Calculated properties

DFT-r2SCAN run on Sc2Pt6B in R-3m finished: elastic constant (C11) = 335 GPa, elastic constant (C12) = 168 GPa, elastic constant (C13) = 164 GPa, elastic constant (C33) = 270 GPa, elastic constant (C44) = 10.4 GPa, elastic constant (C14) = -24.6 GPa
DFT-r2SCAN run on NbMnCoPt in Pmmm finished: elastic constant (C11) = 238 GPa, elastic constant (C12) = 149 GPa, elastic constant (C13) = 143 GPa, elastic constant (C22) = 335 GPa, elastic constant (C23) = 149 GPa, elastic constant (C33) = 281 GPa
r2SCAN+rVV10 run on BiInS2 in P21/m finished: elastic constant (C11) = 65.5 GPa, elastic constant (C12) = 26.2 GPa, elastic constant (C13) = 32.8 GPa, elastic constant (C22) = 79.7 GPa, elastic constant (C23) = 22.1 GPa, elastic constant (C33) = 43.4 GPa
DFT-r2SCAN run on MgTi2MnIr2Ga2 in P-4m2 finished: elastic constant (C11) = 299 GPa, elastic constant (C12) = 54.7 GPa, elastic constant (C13) = 151 GPa, elastic constant (C33) = 207 GPa, elastic constant (C44) = 113 GPa, elastic constant (C66) = 11.6 GPa
DFT-r2SCAN run on Sb4O5Br2 in P21/c finished: elastic constant (C46) = -1.1 GPa
DFT-r2SCAN run on CeMg2Ni9 in R-3m finished: elastic constant (C11) = 239 GPa, elastic constant (C12) = 110 GPa, elastic constant (C13) = 89.8 GPa, elastic constant (C33) = 278 GPa, elastic constant (C44) = 66.6 GPa, elastic constant (C14) = 9.8 GPa
DFT-r2SCAN run on Sc4PdGe3 in Pmm2 finished: elastic constant (C11) = 142 GPa, elastic constant (C12) = 95.2 GPa, elastic constant (C13) = 51.9 GPa, elastic constant (C22) = 146 GPa, elastic constant (C23) = 57.2 GPa, elastic constant (C33) = 193 GPa
DFT-r2SCAN run on 8-MnP4 in C2/c finished: elastic constant (C46) = 11.7 GPa
DFT-r2SCAN run on La2MnZrS6 in P21/c finished: elastic constant (C46) = 2.2 GPa
r2SCAN+U run on ZnFe3(P2O7)2 in P21/c finished: elastic constant (C46) = -9.0 GPa
DFT-r2SCAN run on CuNiCo4Se8 in F-43m finished: elastic constant (C11) = 162 GPa, elastic constant (C12) = 77.0 GPa, elastic constant (C44) = 37.9 GPa
DFT-r2SCAN run on ordered Mg0.5Zn0.5SiO3 in C2/c finished: elastic constant (C11) = 168 GPa, elastic constant (C12) = 58.8 GPa, elastic constant (C13) = 52.1 GPa, elastic constant (C22) = 150 GPa, elastic constant (C23) = 76.2 GPa, elastic constant (C33) = 300 GPa
DFT-r2SCAN run on CoPd3Ge4 in Pm finished: elastic constant (C44) = 70.8 GPa, elastic constant (C55) = 91.9 GPa, elastic constant (C66) = 84.0 GPa, elastic constant (C15) = -1.3 GPa, elastic constant (C25) = -6.7 GPa, elastic constant (C35) = -1.4 GPa
r2SCAN+rVV10 run on AgTa2F12 in P-1 finished: elastic constant (C44) = 11.7 GPa, elastic constant (C55) = 17.8 GPa, elastic constant (C66) = 4.8 GPa, elastic constant (C14) = -2.7 GPa, elastic constant (C15) = -3.3 GPa, elastic constant (C16) = 0.4 GPa
DFT-r2SCAN run on AgMo6Se8 in R-3 finished: elastic constant (C15) = -1.0 GPa
DFT-r2SCAN run on HfBe2 in P6/mmm finished: elastic constant (C11) = 262 GPa, elastic constant (C12) = 35.1 GPa, elastic constant (C13) = 90.2 GPa, elastic constant (C33) = 229 GPa, elastic constant (C44) = 142 GPa
DFT-r2SCAN run on SrCu2Si in R-3m finished: elastic constant (C11) = 179 GPa, elastic constant (C12) = 51.3 GPa, elastic constant (C13) = 21.4 GPa, elastic constant (C33) = 110 GPa, elastic constant (C44) = 17.2 GPa, elastic constant (C14) = 0.8 GPa
DFT-r2SCAN run on Sc2MnSi in Amm2 finished: elastic constant (C44) = 35.5 GPa, elastic constant (C55) = 68.8 GPa, elastic constant (C66) = 82.6 GPa
DFT-r2SCAN run on MoNi2Rh in Pnma finished: elastic constant (C11) = 417 GPa, elastic constant (C12) = 200 GPa, elastic constant (C13) = 187 GPa, elastic constant (C22) = 448 GPa, elastic constant (C23) = 155 GPa, elastic constant (C33) = 442 GPa
DFT-r2SCAN run on BaTa2O6 in P-31m finished: elastic constant (C11) = 228 GPa, elastic constant (C12) = 122 GPa, elastic constant (C13) = 50.7 GPa, elastic constant (C33) = 94.7 GPa, elastic constant (C44) = 30.9 GPa, elastic constant (C15) = 16.7 GPa
DFT-r2SCAN run on Pd5CdSe in P4/mmm finished: elastic constant (C11) = 192 GPa, elastic constant (C12) = 124 GPa, elastic constant (C13) = 121 GPa, elastic constant (C33) = 189 GPa, elastic constant (C44) = 54.7 GPa, elastic constant (C66) = 60.1 GPa
DFT-r2SCAN run on CrAu5 in C2/m finished: elastic constant (C44) = 33.6 GPa, elastic constant (C55) = 21.2 GPa, elastic constant (C66) = 36.5 GPa, elastic constant (C15) = 11.1 GPa, elastic constant (C25) = -7.1 GPa, elastic constant (C35) = -9.0 GPa
DFT-r2SCAN run on YZrB4 in Immm finished: elastic constant (C44) = 210 GPa, elastic constant (C55) = 210 GPa, elastic constant (C66) = 215 GPa
DFT-r2SCAN run on Co8RhS8 in Fm-3m finished: elastic constant (C11) = 237 GPa, elastic constant (C12) = 56.1 GPa, elastic constant (C44) = 60.5 GPa